Computed values

Calculations on TaVSb2O10 (Cm) with LDA yield a mean interatomic distance between tantalum and its 6 nearest neighbouring atoms of 1.985 angstrom and a mean interatomic distance between vanadium and its 6 nearest neighbouring atoms of 1.898 angstrom.